Task: estimate the DFT (r2SCAN) result for TiScSb (P4/nmm).
Answer: ρ$_{calc}$ 5.66 g cm⁻³, E$_{compound}$ − E$_{competing}$ phases -17 meV atom⁻¹, atomization energy per atom 4.57 eV per atom and electronic DOS g(E$_{F}$) 0.73 per eV per atom

Q: What does r2SCAN+rVV10 give for Bi$_{3}$Se$_{2}$S$_{2}$ (C2/m)?
A: The ρ$_{calc}$ is 6.86 g cm⁻³, the E$_{compound}$ − E$_{competing}$ phases is 133 meV atom⁻¹, the atomization energy per atom is 3.01 eV per atom and the electronic DOS g(E$_{F}$) is 0.378 per eV per atom.

Task: estimate the r2SCAN+rVV10 result for amorphous Ta41Si28Hf21Al10 oxide (remark: a learned potential made the glass).
Answer: volumetric mass density 5.985 g cm⁻³, Young's modulus of elasticity 86.989 GPa, average number of nearest neighbors per cation 5.104, mean bond length ⟨d⟩ 1.899 Å and formation energy per atom -3.139 eV per atom

Q: What does DFT (r2SCAN) give for lithium hexahydridoplatinate(IV) (Fm$\bar{3}$m) (+1.2% biaxial strain in the (001) plane)?
A: The ρ$_{calc}$ is 4.688 g cm⁻³, the average nearest-neighbour interatomic distance is 1.796 Å, the smallest first-neighbour distance of lithium is 2.372 Å, the longest Li–X distance (X = first-shell neighbor) is 2.394 Å and the strain along the (001) plane normal is -0.692 %.

Task: estimate the DFT (r2SCAN) result for HfMnNiZn2Ge4 (Pmm2).
Answer: ρ$_{calc}$ 7.54 g cm⁻³, E$_{compound}$ − E$_{competing}$ phases 184 meV atom⁻¹, atomization energy per atom 3.76 eV per atom and electronic DOS g(E$_{F}$) 0.25 per eV per atom

Q: What does r2SCAN+rVV10 give for amorphous Si69Al13Zr12B6 oxynitride with 39% N (remark: a learned potential made the glass)?
A: The volumetric mass density is 3.071 g cm⁻³, the Young's modulus of elasticity is 131.744 GPa, the average number of nearest neighbors per cation is 4.190, the mean bond length ⟨d⟩ is 1.766 Å and the formation energy per atom is -2.219 eV per atom.

Q: What does DFT (r2SCAN) give for CrNiPt2 (P4/mmm)?
A: The ρ$_{calc}$ is 15.22 g cm⁻³, the E$_{compound}$ − E$_{competing}$ phases is 28 meV atom⁻¹, the atomization energy per atom is 5.16 eV per atom and the electronic DOS g(E$_{F}$) is 0.75 per eV per atom.

Q: What does r2SCAN+rVV10 give for melt-quenched amorphous Si$_{0.46}$Al$_{0.33}$Ge$_{0.21}$O$_{1.83}$ (remark: a learned potential made the glass)?
A: The volumetric mass density is 2.781 g cm⁻³, the Young's modulus of elasticity is 65.932 GPa, the average number of nearest neighbors per cation is 4.089, the mean bond length ⟨d⟩ is 1.697 Å and the formation energy per atom is -2.720 eV per atom.